Calculated properties

Compound, Symmetry, Method, Result
fluorite-type tin(IV) oxide, Fm3̄m, r2SCAN, conventional cell volume (12 atoms) 130.9 Å³
C6Br6, P21/c, r²SCAN+D3(BJ), conventional cell volume 504.3 Å³; number of atoms in the cell 24
SnLiBr₃, R3̄c, r²SCAN+rVV10, conventional cell volume (hexagonal axes) 938.1 Å³; number of atoms in the cell 30; volume per atom 31.27 Å³
BiAlW, I4mm, PET-MAD-S 1.6 (machine-learned potential), conventional cell volume (Z = 2) 112.0 Å³; volume per atom 18.67 Å³
HfPt2Zn, P4/mmm, LDA, conventional cell volume 61.94 Å³; number of atoms in the cell 4
Cr₂ScAs₂, P4/nmm, r²SCAN+rVV10, conventional cell volume (40 atoms) 696.8 Å³
WNi2, I4/mmm, HSE06, conventional cell volume (Z = 2) 72.44 Å³
wurtzite-derived Mg₂PN₃, -, r²SCAN+rVV10, conventional cell volume 257.5 Å³; number of atoms in the cell 24; volume per atom 10.73 Å³
Au₄SrS₃, P1̄, r2SCAN, conventional cell volume 383.5 Å³; number of formula units Z 2
Ca2NiGa3, P63/mmc, r2SCAN, conventional cell volume 223.3 Å³; number of formula units Z 2
CoTl₃Cl₅, P222₁, r²SCAN+U, conventional cell volume 501.1 Å³; number of atoms in the cell 18
2H-gallium monoarsenide, -, GFN1-xTB (tight binding), conventional cell volume 96.31 Å³; number of formula units Z 2
ReBiO4, Cmcm, LDA, conventional cell volume 313.4 Å³; number of formula units Z 4; volume per atom 13.06 Å³
ordered Sn₀.₂Ge₀.₄Si₀.₄, R3m, PET-OMAD-S (machine-learned potential), "conventional cell volume (hexagonal axes, 30 atoms) 705.7 Å³"
TiRu₂Sb, I4/mmm, r2SCAN, conventional cell volume (8 atoms) 123.7 Å³
HfSnS3Se, Imm2, PBEsol, conventional cell volume 569.5 Å³; number of formula units Z 4